DFT (PBEsol) predicts that Ti<sub>2</sub>NiSi<sub>2</sub> [P4/mbm] has a formation enthalpy of -0.82 eV/atom. DFT (r2SCAN) predicts that Ba<sub>2</sub>In<sub>3</sub>Sn<sub>4</sub> [Cmce] has a formation enthalpy of -0.46 eV/atom. DFT (r2SCAN) gives Li<sub>4</sub>Pt<sub>3</sub>O<sub>8</sub> [R-3m] a formation enthalpy of -1.29 eV/atom. PET-OMat-S (machine-learned potential) gives WMoIrRu [Pmmm] a formation enthalpy of -0.14 eV/atom. DFT (r2SCAN) predicts that Sc<sub>2</sub>CoAs [Pmmn] has a formation enthalpy of -0.83 eV/atom. DFT (r2SCAN) predicts that Sc2PtZn16 [R3m] has a formation enthalpy of -0.28 eV/atom. DFT (r2SCAN) predicts that Na<sub>5</sub>AlO<sub>4</sub> [Pbca] has a formation enthalpy of -1.99 eV/atom. SevenNet-0 (machine-learned potential) predicts that RhAuIn<sub>4</sub> [P4/mmm] has a formation enthalpy of -0.32 eV/atom. DFT (r2SCAN) predicts that BaNi<sub>3</sub>Zn<sub>2</sub> [P6/mmm] has a formation enthalpy of -0.11 eV/atom. DFT (PBEsol) predicts that Na<sub>2</sub>PbHfSe<sub>4</sub> [P2/m] has a formation enthalpy of -1.06 eV/atom. DFT (r2SCAN) gives Ti5FeCo6 [Immm] a formation enthalpy of -0.36 eV/atom. DFT (r2SCAN) gives La<sub>4</sub>CoAg<sub>2</sub> [C2/m] a formation enthalpy of -0.12 eV/atom. DFT (r2SCAN) gives K2LiBO3 [C2] a formation enthalpy of -2.23 eV/atom. DFT (r2SCAN) predicts that NiIrZn2 [Fm-3m] has a formation enthalpy of -0.24 eV/atom. r²SCAN+SOC predicts that Y<sub>5</sub>LiS<sub>8</sub> [I-4] has a formation enthalpy of -2.32 eV/atom. DFT (r2SCAN) gives Ba<sub>2</sub>Ag<sub>7</sub>Zn [P-4m2] a formation enthalpy of -0.16 eV/atom. r²SCAN+rVV10 gives Er<sub>4</sub>SiTe<sub>3</sub> [Cmmm] a formation enthalpy of -1.42 eV/atom. hybrid DFT (HSE06) gives Sc<sub>3</sub>Hf<sub>2</sub>NbIr<sub>6</sub> [Cmmm] a formation enthalpy of -1.01 eV/atom. SevenNet-0 (machine-learned potential) gives TaNi3Al2 [P4/mmm] a formation enthalpy of -0.51 eV/atom. DFT (PBEsol) predicts that B<sub>2</sub>SbAs [Cm] (Cm configuration, 50% heteroatomic pairs) has a formation enthalpy of 0.22 eV/atom. DFT (r2SCAN) predicts that ZrRuSe [F-43m] has a formation enthalpy of -0.77 eV/atom. r²SCAN+rVV10 gives LaThC [R3m] a formation enthalpy of -0.25 eV/atom. DFT (LDA) predicts that Ti<sub>3</sub>Ni<sub>3</sub>Ge<sub>2</sub>Si [P-62m] (remark: doubtful: it includes the strain energy of another functional's geometry) has a formation enthalpy of -0.74 eV/atom. r²SCAN+rVV10 gives Pt3CuGe4 [Pm] a formation enthalpy of -0.33 eV/atom. DFT (PBEsol) gives Hf<sub>2</sub>PtSi<sub>2</sub> [Immm] a formation enthalpy of -1.02 eV/atom. DFT (PBEsol) gives HfSi3C4 [P-43m] (Imm2 order with 50% unlike pairs) a formation enthalpy of -0.05 eV/atom. r²SCAN+D3 predicts that fluorite-type AuIn<sub>2</sub> has a formation enthalpy of -0.30 eV/atom. As measured, it has a formation enthalpy of -18 kcal/mol (298.15 K). r²SCAN-L gives SiNiGe [Pnma] (remark: doubtful: it includes the strain energy of another functional's geometry) a formation enthalpy of -0.02 eV/atom. r²SCAN+rVV10 predicts that Cs<sub>2</sub>KAmBr<sub>6</sub> [Fm-3m] has a formation enthalpy of -1.96 eV/atom. PBEsol+D3(BJ) gives GaInS<sub>3</sub> [Cmc2<sub>1</sub>] a formation enthalpy of -0.75 eV/atom. DFT (r2SCAN) predicts that BaCdSbF [P4/nmm] has a formation enthalpy of -2.04 eV/atom. HSEsol gives Ti<sub>2</sub>V<sub>3</sub>O<sub>10</sub> [Pmn2<sub>1</sub>] a formation enthalpy of -2.88 eV/atom.